Calculated properties

Compound, Symmetry, Functional, Remark, Formation energy from the elements [eV atom⁻¹]
Zr2PdPt, Amm2, DFT (r2SCAN), -, -0.95
K2CuCoH6, P-3m1, hybrid DFT (HSE06), -, -0.24
Sr2CaPd4Sb3, P-4m2, DFT (r2SCAN), -, -0.90
Y4Mg3Pd, P4/mmm, DFT (r2SCAN), -, -0.30
LiClF, I4/mmm, BEEF-vdW, -, -1.90
Pb5HgS6, P-3m1, hybrid DFT (HSE06), -, -0.47
TlMgCrF6, Ima2, r2SCAN+U, -, -3.10
YTi2Co2, I4/mmm, TM, doubtful: it includes the strain energy of another functional's geometry, -0.21
LaYNb2O8, I-4, DFT (r2SCAN), -, -3.49
KZr2Te6, Amm2, r2SCAN+rVV10, -, -0.97
YAl2S3, P-3m1, DFT (r2SCAN), -, -1.08
Cd2GeSiAs4, I-4, r2SCAN+rVV10, -, -0.16